DFT results

## Zr3Sn2Se8 [C2/m], Nb on Zr's site, site 4h at 0 0.26 0.5, in the growth that favours it most
r2SCAN+rVV10 with HSE06 band edges results
formation energy with Fermi level at valence band top (charge +1): 0.12 eV
formation energy with Fermi level at valence band top (charge 0): 0.60 eV
formation energy with Fermi level at valence band top (charge -1): 1.31 eV

## orthorhombic MgHg2Se3 [Imm2], missing Se atom, Wyckoff position 4d (0, 0.16, 0.25), growth conditions most favorable for the defect
r2SCAN+rVV10 with HSE06 band edges results
remark: further charges may be stable
formation energy with Fermi level at valence band top (charge +2): 0.01 eV
formation energy with Fermi level at valence band top (charge 0): 1.44 eV

## orthorhombic In2GeS4 [Pnma], In interstitial, in the growth environment that most promotes this defect
r2SCAN with HSE06 band edges results
formation energy with Fermi level at valence band top (charge +3): 0.01 eV

## LaTa3O9 [Pnma], Ta on La's site, in the growth that favours it most
r2SCAN with HSE06 band edges results
remark: further charges may be stable
formation energy with Fermi level at valence band top (charge +2): -4.40 eV
formation energy with Fermi level at valence band top (charge 0): 3.14 eV
formation energy with Fermi level at valence band top (charge -1): 7.20 eV
formation energy with Fermi level at valence band top (charge -2): 11.44 eV
formation energy with Fermi level at valence band top (charge -3): 15.30 eV